Computed values

rhombohedral Sr3FeRuO8 (R3m) | MS0 (remark: another spin order may be lower) | magnetic moment 5.08 μB per formula unit
monoclinic Sc2PtGe (P2_1/m) | r²SCAN | magnetic moment 0.00 μB per formula unit
tetragonal Sc3HfIr4 (P4/mmm) | r²SCAN | magnetic moment 0.00 μB/formula unit
trigonal Ta3Fe2Si (P-3m1) | r²SCAN | magnetic moment 0.00 μB per formula unit
orthorhombic SrNi3O4 (Cmmm) | HSE (remark: another spin order may be lower) | magnetic moment 2.0 μB/formula unit
rhombohedral K2SrAu4 (R-3m) | r2SCAN+rVV10 | total magnetic moment per formula unit 0.00 μB
tetragonal Y5Co2Si (I4/mcm) | r²SCAN | total magnetic moment per formula unit 0.00 μB
tetragonal ZrTi2Ge (I-4) | r²SCAN | net magnetic moment 0.00 μB/formula unit
cubic La3TlN (Pm-3m) | r2SCAN+rVV10 | total spin moment 0.00 μB per formula unit
rhombohedral BaFe3AsO7 (R-3m) | r2SCAN+U | net magnetic moment 0.00 μB/formula unit
tetragonal zircon bismuth orthovanadate | GGA-PBE | total magnetic moment 0.00 μB/formula unit
cubic TmPd6CuSb (F-43m) | r²SCAN (remark: 4f moments left out) | total magnetic moment 0.00 μB/formula unit